{"compound": "copper silicide (Cu8Si)", "space_group": "I4/mmm", "method": "DFT (r2SCAN)", "product λ⟨ω²⟩ of EPC constant and mean square phonon frequency in r2SCAN, with any SOC correction [meV²]": 113, "Allen-Dynes logarithmic average frequency ωln (r2SCAN, any SOC correction included) [meV]": 17.6}